Calculated properties

Calculations on tetragonal MgCu₂SiTe₄ (I-42m, #121) with hybrid DFT (HSE06) yield a cell volume V of 448.0 Å³, a number of atoms in the cell of 16 and a volume per atom of 28.00 Å³.

With SevenNet-l3i5 (machine-learned potential), we obtain for tetragonal SnSrP (P4/nmm, #129) a cell volume V (Z = 2) of 174.5 Å³.